Within DFT-HSE06, a substitutional Si impurity at the Al site next to a substitutional Mg impurity at the Al site in alpha-alumina (remark: some electrons of Mg_Al–Si_Al(-4) may be the host's own) is found to have a metastable (3−/4−) CTL above the VBM of 8.02 eV and a metastable (3−/4−) CTL below the CBM of 0.09 eV. Within DFT-r2SCAN, the H interstitial in baddeleyite-type hafnium oxide is found to have a metastable (+/0) CTL above the VBM of 4.51 eV and a metastable (0/−) CTL above the VBM of 1.98 eV. Within DFT-HSE06, the H interstitial next to O on the N site in sinoite (disilicon dinitride oxide) (remark: the host may rearrange around O_N–H_i(-2)) is found to have a metastable (−/2−) CTL above the VBM of 4.91 eV and a metastable (−/2−) CTL below the CBM of 1.69 eV. Within DFT-r2SCAN, a vacancy on the N sublattice next to a substitutional Ge impurity at the Al site in aluminum nitride is found to have a metastable (0/−) CTL above the VBM of 4.05 eV and a metastable (−/2−) CTL above the VBM of 4.15 eV. The F interstitial next to the F interstitial in gallium nitride was studied in DFT-r2SCAN (remark: the host may rearrange around F_i–F_i(0)), where its metastable (0/−) CTL above the VBM equals 0.64 eV.